crystal & symmetry & functional & result \\
\hline
tetragonal TiNbCo6 & P4/mmm & RPBE & unit cell volume 96.09 Å³; number of atoms in the cell 8; volume per atom 12.01 Å³ \\
trigonal Ta2Ti2CN & P3m1 & WC & unit cell volume (6 atoms) 77.94 Å³ \\
t-lanthanum niobate & - & SevenNet-l3i5 (machine-learned potential) & conventional cell volume 348.6 Å³; number of formula units Z 4 \\
hexagonal Pd6In2SnSb & P-6m2 & GAM & unit cell volume (10 atoms) 200.3 Å³ \\
orthorhombic FrClF4 & Immm & r2SCAN meta-GGA & unit-cell volume (24 atoms) 476.6 Å³ \\
rhombohedral YZn3N3 & R3m & HSE06 hybrid DFT & cell volume (hexagonal axes, 21 atoms) 259.1 Å³ \\
L12 NbRu3 & - & rVV10 & cell volume 60.58 Å³; number of formula units Z 1 \\
tetragonal LaTeCl & P4/nmm & r2SCAN+rVV10 & volume of the conventional unit cell 170.2 Å³; number of formula units Z 2 \\